DFT results

hexagonal molybdenum disilicide by PBEsol -> softest optical mode frequency at q = 0 (negative if unstable) 193.2 cm⁻¹
LiCuB2Se4 (I-4) by r2SCAN -> formation energy per atom -0.41 eV atom⁻¹
Sr2WO5 (Pna2_1, #33) by r2SCAN -> low-frequency dielectric constant 40.9
CaHgO2 (R-3m, #166) by r2SCAN -> atomic volume 17.2 Å3/atom